DFT results

BiMg2Se3F (P21/m) by r2SCAN+rVV10 -> cell volume 1231 Å³, number of formula units Z 8
tetragonal Sc<sub>3</sub>AuIn<sub>2</sub> (P4/mmm) by r2SCAN meta-GGA -> cell volume V 128.8 Å³, number of atoms in the cell 6
monoclinic Cu<sub>2</sub>GeO<sub>4</sub> (C2/m) by r2SCAN+U -> volume of the unit cell 149.2 Å³, number of formula units Z 2, volume per atom 10.66 Å³
tetragonal RbTlVCl<sub>4</sub> (I4mm) by r2SCAN+U+rVV10 -> unit-cell volume 385.6 Å³, number of atoms in the cell 14
orthorhombic Ga<sub>5</sub>P<sub>3</sub>Se<sub>3</sub> (Pmm2) by GGA-PBEsol -> conventional cell volume (11 atoms) 242.3 Å³, volume per atom 22.02 Å³
BaGa2B2O7 (Cmcm) by r2SCAN meta-GGA -> volume of the unit cell (48 atoms) 596.1 Å³
orthorhombic SnIBr (Pnma) by optB86b-vdW -> volume of the unit cell (Z = 4) 403.6 Å³
V5Ge (P-62m) by r2SCAN meta-GGA -> unit cell volume 81.24 Å³, number of atoms in the cell 6
TiNbMoSi (P4mm) by r2SCAN meta-GGA -> unit cell volume (4 atoms) 62.67 Å³, volume per atom 15.67 Å³
trigonal TaMoS<sub>2</sub>Se<sub>2</sub> (P3m1) by PBE+D3(BJ) -> conventional cell volume (Z = 2) 230.8 Å³
normal spinel MgAl<sub>2</sub>O<sub>4</sub> by SevenNet-l3i5 (machine-learned potential) -> volume of the conventional unit cell 545.6 Å³, number of atoms in the cell 56
Ti3Zn2Cd (Cmmm) by GGA-PBEsol -> unit-cell volume (12 atoms) 190.6 Å³
NbAl (Fd-3m) by HSE06 hybrid DFT -> cell volume V 266.0 Å³, number of atoms in the cell 16, volume per atom 16.62 Å³
tetragonal Rb<sub>2</sub>CuFeF<sub>6</sub> (I4/mmm) by r2SCAN+U -> unit-cell volume 289.0 Å³, number of atoms in the cell 20, volume per atom 14.45 Å³
MgTi2Zr (P4mm) by r2SCAN meta-GGA -> volume of the unit cell 79.91 Å³, number of formula units Z 1
rhombohedral Sc<sub>2</sub>GeTe (R3m) by HSE06 hybrid DFT -> unit-cell volume (hexagonal axes, Z = 3) 282.5 Å³, volume per atom 23.55 Å³